Computed values

According to GGA-PBEsol, Bi2SbS (R-3m) has a bulk modulus B0 of 63 GPa.
At the r²SCAN level, CuGaGeS4 (I-4) shows a powder SHG coefficient of 20.2 pm/V, a largest nonlinear optical coefficient d with fundamental and second harmonic polarised in the same direction of 27.6 pm/V and a Miller's delta of 0.092 pm/V.
At the LDA level, the neutral point defect V_O in BaP2O4H4 (P2/c) (cell size N_atoms = 44) shows a calculated max. energy gap near EF of 3.364 eV and a calculated energy gap between occupied and unoccupied states of 3.364 eV.
At the r²SCAN level, MgAg5Au5 (P-1) shows a D(EF) of 0.24 per eV per atom.